Simulation summary

Formula, Symmetry, Functional, Result
rhombohedral LaFAt2, "R3m, rhombohedral", rVV10, "unit cell volume (hexagonal axes, Z = 3) 398.9 Å³; volume per atom 33.24 Å³"
cubic SrIr2, "Fd-3m, cubic", DFT-PBE, unit cell volume 466.5 Å³; number of formula units Z 8
fluorite-type strontium chloride, "Fm-3m, cubic", DFT-PBEsol, unit cell volume (12 atoms) 329.4 Å³; volume per atom 27.45 Å³
orthorhombic LaAuOS, "Cmme, orthorhombic", WC, unit cell volume 302.1 Å³; number of formula units Z 4
cubic MgTiPtPd, "F-43m, cubic", PET-OMat-S (machine-learned potential), unit cell volume (Z = 4) 254.7 Å³
Sn2Cd3Se3Te2, R-3m, DFT (r2SCAN), unit cell volume (hexagonal axes) 802.6 Å³; number of atoms in the cell 30
YHfCoAs2, P63mc, DFT (r2SCAN), unit cell volume (10 atoms) 187.1 Å³
orthorhombic FeCo2Rh, "Pnma, orthorhombic", DFT-PBEsol, unit cell volume (Z = 4) 183.8 Å³; volume per atom 11.49 Å³
orthorhombic Cd3SSe2, "Cmc2_1, orthorhombic", DFT-PBE, unit cell volume 684.9 Å³; number of formula units Z 4
cubic TiTaMo2, "F-43m, cubic", DFT-PBEsol, unit cell volume 253.5 Å³; number of atoms in the cell 16
rhombohedral ordered Hg0.6Cd0.4Se, "R3m, rhombohedral", Stillinger-Weber (force field), "unit cell volume (hexagonal axes, 30 atoms) 839.0 Å³; volume per atom 27.97 Å³"
tetragonal HfSnSi2O8, "I-4m2, tetragonal", DFT (r2SCAN), unit cell volume (24 atoms) 256.8 Å³